Calculated properties

At the rVV10 level, a sheet of WSSe (space group Pm) (4 layers) shows a cleavage energy of 0.5 J/m^2. At the r²SCAN+D3(BJ) level, a 2D form of 4H-CdBr2 (2-layer-thick film) shows a cleavage energy of 0.2 J/m^2. At the BEEF-vdW level, a 2D form of Sb3Se4 (space group No. 12) (2-layer-thick film) shows a cleavage energy of 0.2 J/m^2. At the LDA level, a 2D form of ZrS2 (space group No. 166) (2-layer-thick film) shows a cleavage energy of 0.3 J/m^2. According to r²SCAN+D3(BJ), a 2D form of AcFBrI (space group No. 160) (1L nanosheet) has a cleavage energy of 0.2 J/m^2. At the PET-MAD-S 1.6+D3(BJ) (machine-learned potential) level, a sheet of RhSbSe4 (space group C2/m) (4 layers) shows a cleavage energy of 0.4 J/m^2. According to rev-vdW-DF2, a 2D form of AsP5 (space group No. 8) (2-layer-thick film) has a cleavage energy of 0.5 J/m^2. According to rev-vdW-DF2, a 2D form of GeBiSbTe4 (space group No. 12) (1L nanosheet) (remark: doubtful: two programs disagree under rev-vdW-DF2) has a cleavage energy of 0.3 J/m^2. At the r²SCAN+rVV10 level, a 2D form of WSnS4 (space group No. 8) (1L nanosheet) shows a cleavage energy of 0.3 J/m^2. According to HSE06+D3, a 2D form of MoSSe (space group No. 59) (2-layer-thick film) has a cleavage energy of 0.4 J/m^2. According to HSE06+D3, a 2D form of CuAlTe2 (space group No. 6) (1L nanosheet) (remark: doubtful) has a cleavage energy of 0.2 J/m^2. At the rVV10 level, a sheet of CaOCl (space group C2/m) (3 layers) shows a cleavage energy of 0.3 J/m^2.